Computed values

Formula, Space group, Functional, Result
Ce3PrNd2N6, C2/m, DFT-r2SCAN, mean Bader basin volume (Ce) 17.8 Å³; mean Bader basin volume (Pr) 18.7 Å³; mean Bader basin volume (Nd) 18.1 Å³; mean Bader basin volume (N) 15.4 Å³
GeIrS, P21/c, DFT-r2SCAN, mean Bader basin volume (Ge) 14.1 Å³; mean Bader basin volume (Ir) 18.1 Å³; mean Bader basin volume (S) 17.9 Å³